Calculated properties

* V3W13SnSb (space group I4mm): DFT (r2SCAN) shear elastic modulus 107 GPa, Young's modulus of elasticity 271 GPa
* YMgGa4 (space group P-6m2): DFT (r2SCAN) shear elastic modulus 30.4 GPa, Young's modulus of elasticity 79.5 GPa, Poisson ratio (ν) 0.31, volumetric mass density 5.72 g/cm3, K 67.0 GPa, Ranganathan–Ostoja-Starzewski anisotropy index 4.0
* LiLaO2 (space group P21/c): DFT (r2SCAN) shear elastic modulus 52.6 GPa, Young's modulus of elasticity 136 GPa, Poisson ratio (ν) 0.29, volumetric mass density 5.64 g/cm3, K 103 GPa, Ranganathan–Ostoja-Starzewski anisotropy index 0.58
* Sc3SeS2 (space group Immm): DFT (r2SCAN) shear elastic modulus 54.2 GPa, Young's modulus of elasticity 138 GPa, Poisson ratio (ν) 0.27, volumetric mass density 4.14 g/cm3, K 99.1 GPa, Ranganathan–Ostoja-Starzewski anisotropy index 1.5
* Ni6VO8 (space group Fm-3m): r2SCAN+U shear elastic modulus 86 GPa, Young's modulus of elasticity 223 GPa
* Ge(SO4)2 (space group C2/m): r2SCAN+rVV10 shear elastic modulus 14.2 GPa, Young's modulus of elasticity 35.9 GPa, Poisson ratio (ν) 0.27, volumetric mass density 3.25 g/cm3, K 16.7 GPa, Ranganathan–Ostoja-Starzewski anisotropy index 13; vs measured: Ge(SO4)2 (phase not stated): density = 3.92 g/cm³
* RhIrO4 (space group Cmmm): DFT (r2SCAN) shear elastic modulus 107 GPa, Young's modulus of elasticity 284 GPa, Poisson ratio (ν) 0.33, volumetric mass density 9.46 g/cm3, K 272 GPa, Ranganathan–Ostoja-Starzewski anisotropy index 3.1
* CaFe6Ge6 (space group P6/mmm): DFT (r2SCAN) shear elastic modulus 82.4 GPa, Young's modulus of elasticity 201 GPa, Poisson ratio (ν) 0.22, volumetric mass density 7.27 g/cm3, K 120 GPa, Ranganathan–Ostoja-Starzewski anisotropy index 0.25